Simulation summary

crystal & space group & theory & 3d-projected local density of states at the Fermi level per eV per vanadium atom & 4d-projected local density of states at the Fermi level per eV per molybdenum atom \\
\hline
V$_{2}$Mo & I4/mmm, no. 139 & r²SCAN & 1.20 & 0.74 \\